Co3Cu2Al [C2/m]
functional: PBEsol
conventional cell volume (12 atoms): 134.9 Å³